Calculations on Co3Ni in Pmma, no. 51 with r2SCAN yield a calculated VBM–CBM gap of 0.00 eV.

With r2SCAN, we obtain for Ta5W3 in Cmmm, no. 65 a bare intraband plasma frequency ħω_p of 7.23 eV, a lowest unscreened intraband plasma energy over electric-field directions of 6.88 eV, a lowest volume plasmon energy Ep of 23.66 eV, a plasmonic figure of merit −ε′/ε″ at 633 nm of 0.10, a solar absorptance of an opaque sample of 35 % and a visible transmittance T_vis at a film thickness of 10 nm of 28 %.

With LDA, we obtain for B1 InN (applied [110]–[001] shear of +4.5%) an average DOS within approximately ±0.2 eV of the Fermi level of 0.022 states/eV per atom.

Calculations on TiRuIr6 in P4/mmm with LDA (VWN) yield an average DOS within approximately ±0.2 eV of the Fermi level of 0.844 states/eV per atom.

With r²SCAN + spin-orbit coupling, we obtain for free carriers (electrons) in SiO2 in Fd-3m, no. 227 a Seebeck coefficient at 900 K and a carrier concentration of 1e+18 cm⁻³ of -572 μV K⁻¹, a Seebeck coefficient at 900 K and a carrier concentration of 1e+19 cm⁻³ of -375 μV K⁻¹ and a Seebeck coefficient at 900 K and a carrier concentration of 1e+20 cm⁻³ of -187 μV K⁻¹.

With r2SCAN, we obtain for Sc4Ga3Ge in Pmm2, no. 25 a total magnetic moment per atom of 0.06 Bohr magnetons per atom.

With r²SCAN+rVV10, we obtain for the Nb5Te4(100) (I4/m)/Ca4Bi2O(001) (I4/mmm) interface (remark: this method failed a lab check: work of separation) a work per unit area to separate the interface into two free surfaces of 0.234 J/m².

With r²SCAN+rVV10, we obtain for SrCeAgSe2S in Cmcm an occupied Se 4p band center relative to the valence band maximum of -2.88 eV, a number of electrons in occupied 3p states per S atom of 4.9 and an occupied S 3p band center relative to the valence band maximum of -3.71 eV.

Calculations on Mg5Se4S in Cmc21 (temperature: 900, bands: hse06, carriers: electrons, doping: 19) with AMSET without the carriers' screening of phonons (r²SCAN's bands fitted to HSE06's, with spin-orbit coupling) yield an AMSET-predicted Seebeck coefficient α at 900 K for 10¹⁹ cm⁻³ electron doping of -251 μV K⁻¹, a maximum n-type power factor at 900 K (AMSET) of 3.6 μW/(cm K²), a maximum n-type power factor along the best axis at 900 K (AMSET) of 3.7 μW/(cm K²), an n-type power factor anisotropy at 900 K (AMSET, best-axis peak over worst-axis value at the same doping) of 1.0 and a maximum n-type thermoelectric figure of merit at 900 K for an assumed κL of 0.26.

With r²SCAN+U, we obtain for SrCo(PO4)2 in C2/m, no. 12 a slope of Eg versus pressure of -4.2 meV/GPa, a calculated slope of Eg versus the natural logarithm of volume of 0.32 eV, a d ln M/d ln V of 1.54 and a bulk modulus under hydrostatic loading of 76.3 GPa.

Calculations on La2PdSi2 in C2/m, no. 12 with r2SCAN yield a K0 of 73 GPa.

Calculations on amorphous Ti42Te58 oxide with r²SCAN+rVV10 (remark: a learned potential made the glass) yield a density d of 4.90 g cm⁻³.

With r2SCAN, we obtain for Ba2CaAg2 in P4/mbm, no. 127 a shear modulus of 10.7 GPa, a Young's modulus (Y) of 27.6 GPa, a Poisson coefficient of 0.30, a ρ_calc of 4.79 g cm⁻³, a bulk modulus under hydrostatic loading of 22.5 GPa and a universal anisotropy index A^U of 0.79.

Calculations on amorphous Sb28Se52Te20 with r²SCAN+rVV10 (remark: a learned potential made the glass; this method failed its lab check; its conductivities tend to be low) yield an Allen–Feldman thermal conductivity κAF at T = 100 K of 0.154 W m-1 K-1, an Allen–Feldman thermal conductivity κAF at T = 150 K of 0.162 W m-1 K-1, an Allen–Feldman thermal conductivity κAF at T = 200 K of 0.166 W m-1 K-1, an Allen–Feldman thermal conductivity κAF at T = 250 K of 0.167 W m-1 K-1, an Allen–Feldman thermal conductivity κAF at T = 400 K of 0.169 W m-1 K-1 and an Allen–Feldman thermal conductivity κAF at T = 500 K of 0.170 W m-1 K-1.

Calculations on a freestanding sheet of InGaSSe2 in R3m, no. 160 (1 monolayer) with r²SCAN+D3(BJ) yield a cleavage energy Ecl of 0.34 J/m².

With a learned potential, on a structure that the potential relaxed and DFT didn't, we obtain for LaBe16AlSb4O28 in P1, no. 1 a volume after relaxation with a machine-learning interatomic potential instead of DFT of 8.98 Å^3/atom, an E_f (MLIP energy and geometry, not DFT-relaxed) of -2.746 eV per atom and a ΔE_MLIP vs. competing phases (MLIP-relaxed, not DFT-relaxed) of 79 meV atom⁻¹.